First-principles data

1. MoAs2 in P63/mmc: PBEsol+DMFT maximum PM-phase persistent d-shell moment 0.063 Bohr magnetons, largest instantaneous d-shell magnetic moment 1.751 Bohr magnetons, quasiparticle mass enhancement 1.088